Simulation summary

According to DFT (r2SCAN), Hf5Sn3O (P63/mcm) has a Drude plasma frequency of 3.05 eV, an RMS Fermi velocity of 3.86 ×10⁵ m/s, a product of resistivity and mean free path of 23.0 ×10⁻¹⁶ Ω m², a lowest Drude plasma frequency of 2.35 eV, a maximum plasma energy ħω_p of 4.12 eV and a ρλ along the most favorable axis of 14.5 ×10⁻¹⁶ Ω m².
According to DFT (r2SCAN), MgHf2In (P4/mmm) has a Drude plasma frequency of 4.53 eV, an RMS Fermi velocity of 4.41 ×10⁵ m/s, a product of resistivity and mean free path of 11.4 ×10⁻¹⁶ Ω m², a lowest Drude plasma frequency of 3.60 eV, a maximum plasma energy ħω_p of 4.93 eV and a ρλ along the most favorable axis of 9.90 ×10⁻¹⁶ Ω m².